Simulation summary

At the r²SCAN+rVV10 level, HgTaHS2 (space group R3m) shows a mean atomic volume of 17.8 Å3/atom. At the r²SCAN+D4 level, monoclinic YAgThTe$_4$ (space group P2/m, no. 10) shows a calculated band gap of 1.47 eV. At the r²SCAN with HSE06's shift level, amorphous As19Ge6Te68Se7 (remark: a learned potential made the glass) shows a refractive index at 1550 nm of 4.626. At the r²SCAN+U level, monoclinic Ba$_2$Ti$_{13}$O$_{22}$ (space group P2$_1$, no. 4) shows a calculated E$_g$ (direct) of 0.79 eV. At the HSE12s level, the (100) surface of MnAuZn2 (space group I-4m2) (8.0 Å film) shows a calculated band gap of 0.00 eV. According to r2SCAN meta-GGA, tetragonal LiYPtGe$_2$ (space group I$\bar{4}$m2, no. 119) has a perceptual lightness L* of 74, a redness (a*) of -4, a CIELAB b* (+ yellow, − blue) of 2 and a C* value in CIELAB color space of 4. According to r²SCAN+rVV10, amorphous As19Ge11Se70 (remark: a learned potential made the glass; this method failed its lab check; its conductivities tend to be low) has an Allen-Feldman thermal conductivity at 300 K of 0.140 W/(m K) and a thermal diffusivity at 300 K of 0.108 mm²/s. According to r²SCAN with HSE06 band edges, a vacancy on the antimony sublattice in orthorhombic CdSbS$_2$Cl (space group Pnma, no. 62) (under the most favorable growth conditions for the defect) (remark: further charges may be stable) has a ΔE$_f$(q = +3) with the Fermi energy at the VBM of -0.15 eV, a ΔE$_f$(q = +2) with the Fermi energy at the VBM of 0.22 eV, a ΔE$_f$(q = +1) with the Fermi energy at the VBM of 0.54 eV, a ΔE$_f$(q = 0) with the Fermi energy at the VBM of 2.21 eV, a ΔE$_f$(q = -1) with the Fermi energy at the VBM of 2.69 eV and a ΔE$_f$(q = -3) with the Fermi energy at the VBM of 4.85 eV. According to HSE06 hybrid DFT, a nickel atom occupying a palladium lattice site in cubic PdCu$_7$ (space group Fm$\bar{3}$m, no. 225) (1 out of 4) has a DOS near E$_F$ (about ±0.4 eV) of 0.189 states/eV per atom. At the r2SCAN meta-GGA level, monoclinic BiInO$_4$ (space group P2/c, no. 13) shows a modulus of elasticity in shear of 59.2 GPa, a modulus of elasticity of 156 GPa, a lateral contraction ratio ν of 0.32, a crystal density of 8.22 g/cm^3, a bulk modulus (K) of 145 GPa and an elastic anisotropy index Aᵁ of 0.50. At the r2SCAN meta-GGA level, RbCu4P3 (space group R-3m) shows a lowest ω$_{opt}$(Γ) (< 0 if imaginary) of 61.97 1/cm. According to r²SCAN+rVV10, orthorhombic Na$_2$HgSn(110) surface (space group Cmcm, no. 63) has a work function of 3.16 eV.